Simulation summary

Q: What does r²SCAN + SOC give for TaNbFe (I4mm)?
A: The net spin magnetization is 0.19 T.

Q: What does r²SCAN + SOC give for Cu₃NiS₄ (#121)?
A: The net spin magnetization is 0.13 T.

Q: What does r²SCAN + SOC give for ZnV₂S₄ (#46)?
A: The net spin magnetization is 0.37 T.

Task: estimate the r²SCAN + SOC result for CrMnFeGa (#119).
Answer: net spin magnetization 0.48 T

Task: estimate the r²SCAN + SOC result for Sc₄Mg₃Co (#123).
Answer: net spin magnetization 0.06 T

Task: estimate the r²SCAN + SOC result for CrMn₄Co₃ (#123).
Answer: net spin magnetization 1.58 T

Task: estimate the r²SCAN + SOC result for CoNi₂PdN (#123).
Answer: net spin magnetization 0.70 T

Q: What does r²SCAN + SOC give for CrAg₈ (#139)?
A: The net spin magnetization is 0.34 T.

Q: What does r²SCAN + SOC give for V₇Sn (#139)?
A: The net spin magnetization is 0.07 T.

Q: What does r²SCAN + SOC give for NiPd₆Zn₂ (#136)?
A: The net spin magnetization is 0.12 T.